Simulation summary

Q: What does PET-OMat-S (machine-learned potential) give for cubic copper(I) selenide?
A: The conventional cell volume (Z = 4) is 197.8 Å³.

Task: estimate the r²SCAN+rVV10 result for TaS2Cl2 (C2/m).
Answer: conventional cell volume (Z = 4) 503.8 Å³